Calculated properties

r²SCAN with HSE06 band edges predicts that Mg replacing Ga (Mg_{Ga}) in ZnGa2GeN4 in No. 121 (remark: further charges may be stable) has a (0/−) defect level above the top of the valence band of 0.35 eV and a (0/−) defect level below the bottom of the conduction band of 2.64 eV.
PBE0 gives a C–Sn defect pair (C_{Si}–Sn_{Si}) in quartz (silica) in No. 154 a (+/0) defect level above the top of the valence band of 1.22 eV.
r²SCAN with HSE06 band edges gives K on Ba's site in alpha-BaZn2As2 in Pnma a (0/−) defect level above the top of the valence band of 0.01 eV and a (0/−) defect level below the bottom of the conduction band of 0.77 eV.
DD-RSH-CAM gives C on O's site in Cs2O2 in Immm (remark: further charges may be stable) a (2+/0) defect level above the top of the valence band of 0.36 eV and a (2+/0) defect level below the bottom of the conduction band of 4.95 eV.
r²SCAN+rVV10 with HSE06 band edges predicts that P on Si's site in Ba2SiSe4 in P21/m (remark: further charges may be stable) has a (+/−) defect level above the top of the valence band of 1.76 eV and a (+/−) defect level below the bottom of the conduction band of 1.49 eV.
r²SCAN+rVV10 with HSE06 band edges gives Nd replacing Cd (Nd_{Cd}) in Mg2CdZn2Te5 in No. 119 (remark: 4f levels left out) a (+/0) defect level above the top of the valence band of 2.03 eV, a (+/0) defect level below the bottom of the conduction band of 0.29 eV, a (0/−) defect level above the top of the valence band of 2.21 eV and a (0/−) defect level below the bottom of the conduction band of 0.12 eV.
HSE06 predicts that an Au vacancy (V_{Au}) in BaAuSF in No. 67 has a (0/−) defect level above the top of the valence band of 0.05 eV and a (0/−) defect level below the bottom of the conduction band of 2.31 eV.
r²SCAN with HSE06 band edges predicts that interstitial H (H_{i}) in Al6Ge5 in No. 167 has a (+/−) defect level above the top of the valence band of 0.56 eV and a (+/−) defect level below the bottom of the conduction band of 0.27 eV.